Calculated properties

With r2SCAN+U+rVV10, we obtain for MnCrHfO7 (R-3) an atomic volume of 12 Å3/atom.